Simulation summary

Ba2HFCl2 (P-4m2) was studied in HSE, where its theoretical minimum vertical band gap equals 5.116 eV.
Li16Nb2ON8 (R-3) was studied in r²SCAN, where its magnitude of e²qQ/h at the O site equals 0.515 MHz and its O NQR frequency ν_NQR (highest line) equals 0.155 MHz.
P-type carriers in MgTi4(PO4)6 (R-3) was studied in HSE06 + SOC, where its Seebeck coefficient at 600 K and a carrier concentration of 1e+18 cm⁻³ equals 682 μV K⁻¹, its Seebeck coefficient at 600 K and a carrier concentration of 1e+19 cm⁻³ equals 484 μV K⁻¹, its Seebeck coefficient at 600 K and a carrier concentration of 1e+20 cm⁻³ equals 286 μV K⁻¹ and its Seebeck coefficient at 600 K and a carrier concentration of 1e+21 cm⁻³ equals 94 μV K⁻¹.
intermetallic Zr4NiCu (P4/mcc) was studied in r²SCAN, where its elastic constant C11 equals 152 GPa, its elastic constant C12 equals 123 GPa, its elastic constant C13 equals 91.8 GPa, its elastic constant C33 equals 143 GPa, its elastic constant C44 equals 20.0 GPa and its elastic constant C66 equals 5.3 GPa.